{"formula": "La₃NiAl₃Sn₂", "sg": "P6̄2m", "xc": "r²SCAN", "volume per atom [Å³ per atom]": 24.6}
{"formula": "MgTiCu₄Al₂", "sg": "P4/mmm", "xc": "r²SCAN", "volume per atom [Å³ per atom]": 13.6}
{"formula": "Sr₂Mg₅In₅", "sg": "Pmmm", "xc": "r²SCAN", "volume per atom [Å³ per atom]": 27.3}
{"formula": "Zr₂V₂C₃", "sg": "C2/m", "xc": "r²SCAN", "volume per atom [Å³ per atom]": 12.4}